First-principles data

r2SCAN+rVV10 gives U3Sb2As3 [P21/m] a total spin moment of 2.86 μB per formula unit.

r²SCAN gives Ag5FeO4 [Aea2, no. 41] a total spin moment of 0.00 μB per formula unit.

r²SCAN gives Rb4Hf2B7N7F12 [P3, no. 143] a total spin moment of 0.00 μB/formula unit.

PBE gives Mn3AlC [Pm-3m, no. 221] a net magnetic moment of 3.87 μB per formula unit.